First-principles data

* KAlSnO4 in I-4: PBEsol+D3(BJ) cell volume V (Z = 2) 235.9 Å³, volume per atom 16.85 Å³
* LiCuAlGaSe4 in I-4: DFT (PBEsol) cell volume V 349.8 Å³, number of atoms in the cell 16, volume per atom 21.86 Å³